Simulation summary

1. CdCuO2 in P21/m: DFT (PBEsol) unit cell volume (8 atoms) 102.0 Å³
2. bct tin in I4/mmm: WC unit-cell volume (2 atoms) 52.99 Å³
3. MnSnBi in Fmmm: DFT (LDA) cell volume V 503.7 Å³, number of atoms in the cell 24
4. CdAlAsTe in R3m: mBEEF volume of the unit cell (hexagonal axes, Z = 3) 338.5 Å³, volume per atom 28.21 Å³
5. ordered In0.25Ga0.25Al0.5P0.75As0.25 in Ima2: DFT (PBE) volume of the conventional unit cell 729.6 Å³, number of atoms in the cell 32
6. BaCo2Si in P63/mmc: HISS (remark: doubtful) volume of the unit cell (8 atoms) 180.7 Å³
7. W2MoS9 in Cmmm: PET-OMAD-S (machine-learned potential) unit cell volume 647.8 Å³, number of atoms in the cell 24
8. BaNb6S8 in R-3: DFT (PBE) unit cell volume (hexagonal axes, 45 atoms) 937.3 Å³, volume per atom 20.83 Å³
9. Bi3SbSTe5 in P1: PET-OMat-S+D3(BJ) (machine-learned potential) conventional cell volume 320.1 Å³, number of formula units Z 1, volume per atom 32.01 Å³
10. CuGa2AsSe2 in I-4m2: DFT (PBEsol) cell volume 262.9 Å³, number of formula units Z 2
11. YPaTc2 in Fm-3m: DFT (r2SCAN) cell volume 318.7 Å³, number of formula units Z 4
12. KBi3O4I2 in Amm2: DFT (r2SCAN) cell volume (Z = 2) 457.0 Å³